crystal & symmetry & functional & result \\
\hline
NbSnCaLiO$_6$ & F$\bar{4}$3m & MACE-MPA-0 (machine-learned potential) & unit cell volume 522.2 Å³; number of formula units Z 4; volume per atom 13.05 Å³ \\
Cd2SeS & P4/mmm & DFT (PBEsol) & unit cell volume 84.60 Å³; number of formula units Z 1 \\
Co2PtNi9 & P-3m1 & DFT (PBE) & unit cell volume (Z = 1) 136.4 Å³ \\
HfTiPd$_2$W$_2$ intermetallic & Imm2 & DFT (r2SCAN) & unit cell volume (12 atoms) 204.3 Å³ \\
P$_4$S$_6$Br$_6$ & R3 & r2SCAN+D4 & unit cell volume (hexagonal axes, 48 atoms) 1541 Å³; volume per atom 32.11 Å³ \\
InBNSb & Cm & PBE+D3(BJ) & unit cell volume (Z = 2) 145.4 Å³ \\
beta-InSe & P6$_3$/mmc & vdW-DF-cx & unit cell volume (Z = 4) 236.9 Å³ \\
lanthanum osmium iodide (La$_2$Os$_2$I) & P$\bar{6}$m2 & DFT (r2SCAN) & unit cell volume (Z = 1) 146.2 Å³ \\
tungsten molybdenum oxide (W$_3$MoO$_{12}$) & I4mm & DFT (PBEsol) & unit cell volume (32 atoms) 445.9 Å³; volume per atom 13.94 Å³ \\
glaserite-type Cr$_2$NaK$_3$O$_8$ & - & DFT-LDA & unit cell volume 202.9 Å³; number of formula units Z 1 \\
magnesium aluminum selenide (MgAl$_2$Se$_4$) & R$\bar{3}$m & r2SCAN+rVV10 & unit cell volume (hexagonal axes) 503.2 Å³; number of atoms in the cell 21 \\
Co2AlSi2 & P-3m1 & rSCAN & unit cell volume (Z = 1) 60.48 Å³ \\